Calculated properties

According to r2SCAN, ferruccite (sodium borofluoride) has a rise of pressure for each kelvin at fixed volume and 300 K by r2SCAN of 3.86 MPa/K. According to r2SCAN, Ru2TiSi (Fm-3m) has a rise of pressure for each kelvin at fixed volume and 300 K by r2SCAN of 5.11 MPa/K and an absolute value of the mean linear thermal expansion at 300 K by r2SCAN of 6.5 10⁻⁶/K.